DFT results

SrIrF6·2H2O (space group P21/c)
functional: DFT-r2SCAN
energy above hull: 96 meV/atom
cohesive energy: 4.07 eV/atom
density: 4.42 g/cm³
formation energy with spin-orbit coupling: -2.002 eV/atom

Zr4IrAl (space group I422)
functional: DFT-r2SCAN
states at the Fermi level: 0.78 per eV per atom

TaMn4Ga (space group F-43m)
functional: DFT-r2SCAN
log moment slope with log volume: 2.27
hydrostatic bulk modulus: 130 GPa

PrY3S6 (space group P21/m)
functional: DFT-HSE06
remark: 4f levels left out
computed band gap: 1.81 eV